DFT results

According to r²SCAN+rVV10, CaLa$_3$N (Pm$\bar{3}$m, No. 221) has an energy above the convex hull of 98 meV/atom, an E$_{coh}$ per atom of 4.49 eV per atom, a N(E$_F$) of 1.13 per eV per atom, a band-structure Sommerfeld coefficient γ$_{band}$ of 13.30 mJ/(mol K²) and a D$_{calc}$ of 5.34 g/cm3.